Simulation summary

compound  symmetry  theory  result
ZrPd3Au2  Cmmm  EAM (force field)  volume of the unit cell 205.5 Å³; number of formula units Z 2
cubic Cu2SnO4  No. 227  DFT-PBE  volume of the unit cell (Z = 8) 658.5 Å³
triclinic C3H5NSe2  No. 2  rVV10  volume of the unit cell 281.9 Å³; number of atoms in the cell 22
orthorhombic TaNbCo6  No. 25  DFT-PBEsol  volume of the unit cell 93.47 Å³; number of formula units Z 1
BiO2  C2/c  DFT-r2SCAN  volume of the unit cell 343.2 Å³; number of atoms in the cell 24; volume per atom 14.30 Å³
cubic Zn4SnSiO8  No. 216  DFT-PBEsol  volume of the unit cell (56 atoms) 595.0 Å³
hexagonal IrPb  No. 194  DFT-HSE06  volume of the unit cell 82.70 Å³; number of formula units Z 2; volume per atom 20.67 Å³
tetragonal Mg3Sc2Rh  No. 123  DFT-r2SCAN  volume of the unit cell (6 atoms) 125.4 Å³
tetragonal BaTiO3  No. 99  AM05  volume of the unit cell (5 atoms) 63.81 Å³
cubic V6WSn  No. 200  r²SCAN+SOC  volume of the unit cell (Z = 1) 116.1 Å³
cubic CoGe  No. 221  DFT-r2SCAN  volume of the unit cell 24.32 Å³; number of atoms in the cell 2
trigonal Al6AsN5  No. 157  SG4  volume of the unit cell 142.3 Å³; number of formula units Z 1; volume per atom 11.86 Å³